Q: What does PBEsol+DMFT give for AlHfRh₄Zn₂ (space group P4/mmm, no. 123)?
A: The Sommerfeld coefficient is 4.152 mJ/(mol K²).

Task: estimate the PBEsol+DMFT result for CHf₂Ti₂ (space group P3̄m1, no. 164).
Answer: Sommerfeld coefficient 8.900 mJ/(mol K²)

Q: What does PBEsol+DMFT give for CrC (space group Cmcm)?
A: The Sommerfeld coefficient is 3.322 mJ/(mol K²).

Q: What does PBEsol+DMFT give for MoS₂Se₆Sn₃ (space group P3m1, no. 156)?
A: The Sommerfeld coefficient is 9.98 mJ/(mol K²).